Simulation summary

crystal, space group, functional, result
orthorhombic K4NaAlS4, "I222, no. 23", r2SCAN, unit-cell volume 560.0 Å³; number of formula units Z 2; volume per atom 28.00 Å³
monoclinic Pt5Hf4SnS20, "C2/m, no. 12", r²SCAN+rVV10, conventional cell volume 1274 Å³; number of formula units Z 2